First-principles data

## NbRh (0 0 1) surface (Pmma), outermost layer Rh, subsurface Nb
r2SCAN meta-GGA results
tensile surface stress averaged over directions: 2.3 N/m

## Al₄MnN₅ (I4̄)
r2SCAN meta-GGA results
shear modulus: 81 GPa
Young's modulus: 214 GPa

## P₂PtS₆ (R3)
r2SCAN+rVV10 results
isochoric specific heat at 298 K: 0.417 J/(g K)

## ordered Y₃Sc₀.₅In₀.₅N₄ (P2/m), uniaxial strain ∥ [100]: +1.6%
GGA-PBEsol results
volume: 13.8 Å³/atom

## SiSnY (Cmcm)
r2SCAN meta-GGA results
states at Fermi level with spin-orbit coupling: 0.40 per eV per atom

## Sc3CuS (Cmcm)
r2SCAN meta-GGA results
elastic constant (C11): 140 GPa
elastic constant (C12): 71.1 GPa
elastic constant (C13): 46.8 GPa
elastic constant (C22): 117 GPa
elastic constant (C23): 61.8 GPa
elastic constant (C33): 161 GPa

## HfRh (Pm3̄m)
AM05 results
magnetic moment: 0.00 μB/atom

## Hg₂P₂O₇·2H₂O (P1̄), In-for-Hg substitution, Wyckoff site 2i, x = 0.26, y = 0.64, z = 0.26
r2SCAN with HSE06 band edges results
remark: further charges may be stable
zero phonon line (hole capture at charge 0): 3.06 eV
relaxation energy (hole capture at charge 0): 1.32 eV
mean phonon energy (hole capture at charge 0): 60 meV
classical barrier to nonradiative capture (hole capture at charge 0): 0.58 eV
emission peak if radiative (hole capture at charge 0): 1.74 eV
emission width at 300 K (hole capture at charge 0): 0.73 eV

## Rb4SSe (P4/mmm)
PET-MAD-S 1.6+D3(BJ) (machine-learned potential) results
formation energy: -1.29 eV/atom

## CdFNbO₃ (P2₁/m)
r2SCAN meta-GGA results
mean Bader basin volume (Cd): 14.8 Å³
mean Bader basin volume (Nb): 9.5 Å³
mean Bader basin volume (O): 14.9 Å³
mean Bader basin volume (F): 13.9 Å³

## AlLa₃Zn₃ (C2/m)
r2SCAN meta-GGA results
shear modulus: 15.7 GPa
Young's modulus: 42.6 GPa
Poisson ratio: 0.35
density: 5.97 g/cm³
hydrostatic bulk modulus: 47.3 GPa
universal anisotropy index: 7.2

## CoSc (Pm3̄m)
r2SCAN meta-GGA results
reflectance (450 nm): 48 %
reflectance (550 nm): 49 %
reflectance (633 nm): 49 %
reflectance (650 nm): 50 %